Simulation summary

DFT-r2SCAN predicts that Y5Si3H (P63/mcm) has a real part ε1 of the complex permittivity for 633 nm light of 8.1 and a dielectric loss factor ε″ at 633 nm wavelength of 14.